Simulation summary

rhombohedral MoTaSi<sub>3</sub>C<sub>5</sub> (R3m); PBEsol; E<sub>f</sub>: 0.1 eV atom⁻¹
monoclinic Na<sub>2</sub>Ca<sub>3</sub>O<sub>8</sub> (C2/c); HSE06; E<sub>f</sub>: -1.7 eV atom⁻¹
orthorhombic InSc<sub>2</sub>N<sub>3</sub> (Pmmm); r2SCAN; E<sub>f</sub>: -1.4 eV atom⁻¹
cubic Pd<sub>4</sub>Cu<sub>3</sub>O<sub>12</sub> (Im-3); r2SCAN; E<sub>f</sub>: -0.5 eV atom⁻¹
NaTlIn2I4 (P2/m); r²SCAN+rVV10; E<sub>f</sub>: -0.8 eV atom⁻¹
monoclinic CuSc<sub>4</sub>O<sub>7</sub> (C2/m); MACE-MPA-0 (machine-learned potential); E<sub>f</sub>: -3.0 eV atom⁻¹
AuAlSeS (R3m); r2SCAN; E<sub>f</sub>: -0.7 eV atom⁻¹
monoclinic HgLaO<sub>2</sub>Cl (P2<sub>1</sub>/m); r2SCAN; E<sub>f</sub>: -2.2 eV atom⁻¹